Q: What does r2SCAN give for tetragonal CuInGeO₄ in I4̄?
A: The calculated band-gap energy is 0.0 eV.

Q: What does r2SCAN+rVV10 give for monoclinic C₆H₅AgN₂O₂S in P2₁/c?
A: The energy per unit area required to peel a layer from the bulk is 19.0 meV/Å^2, the E_exfol/atom is 20 meV per atom, the single-layer ionization energy (IE) is 5.42 eV and the single-layer electron affinity is 2.95 eV.

Task: estimate the r2SCAN+rVV10 result for C15H16N2S in P-1.
Answer: n(C 2p) per atom summed over filled states 2.8, occupied C 2p band center relative to the valence band maximum -4.77 eV, n(H 1s) per atom summed over filled states 0.6, occupied H 1s band center relative to the valence band maximum -5.57 eV, n(N 2p) per atom summed over filled states 3.7 and occupied N 2p band center relative to the valence band maximum -6.07 eV

Q: What does r2SCAN+rVV10 give for trigonal NaTlReBr₆ in P3̄1c?
A: The electron mass m* in the basal (ab) plane is 4.9 m0 and the m_e* along c is 5.9 m0.